DFT results

K2ZnPu3O12 in P-1 was studied in r²SCAN, where its electron mass (at 9° from [01−1]) equals 3.0 m_e and its electron mass (at 21° from [1−10]) equals 12 m_e.
C13H9F2NO in P-1 was studied in r2SCAN+rVV10, where its electron mass (along a) equals 4.2 m_e and its electron mass (at 2° from b) equals 27 m_e.
Measurements on SnO2 (P42/mnm) find an electron mass of 0.3 m_e (single crystal, in the basal plane) and an electron mass of 0.23 m_e (along c). Within r²SCAN, SnO2 in Pnma is found to have an electron mass (along b) of 0.25 m_e, an electron mass (along a) of 0.30 m_e and an electron mass (along c) of 0.31 m_e.
Within r²SCAN, NaLa(CO3)2 in Pmc2_1 is found to have an electron mass (along c) of 5.4 m_e, an electron mass (along a) of 7.2 m_e and an electron mass (along b) of 38 m_e.